According to r²SCAN, ScNiSi3 (Cmmm) has a net magnetic moment of 0.00 μB/formula unit.